Calculations on ordered MgSn0.5Si0.5O3 (R3, #146) with MACE-MPA-0 (machine-learned potential) yield a volume of the conventional unit cell (hexagonal axes) of 310.5 Å³ and a number of atoms in the cell of 30.
Calculations on TaGe (F-43m, #216) with PET-OMat-S (machine-learned potential) yield a volume of the conventional unit cell of 199.5 Å³, a number of formula units Z of 4 and a volume per atom of 24.94 Å³.
With PBE, we obtain for indium (Fm-3m, #225) a volume of the conventional unit cell (4 atoms) of 109.0 Å³ and a volume per atom of 27.25 Å³.
Calculations on W2MnB2 (Pbam, #55) with PBE yield a volume of the conventional unit cell of 106.9 Å³ and a number of atoms in the cell of 10.
With r2SCAN, we obtain for CsCm2F8 (C2/m, #12) a volume of the conventional unit cell of 354.9 Å³ and a number of atoms in the cell of 22.
Calculations on MgCdZn4O6 (Cm) with PBE yield a volume of the conventional unit cell (Z = 2) of 311.4 Å³ and a volume per atom of 12.97 Å³.
Calculations on Cr2TaZrC4 (P2/m, #10) with r2SCAN (remark: not the ground state) yield a volume of the conventional unit cell (Z = 1) of 84.41 Å³ and a volume per atom of 10.55 Å³.
With TPSS, we obtain for MgGeN2 (R3m) a volume of the conventional unit cell (hexagonal axes, Z = 3) of 144.4 Å³.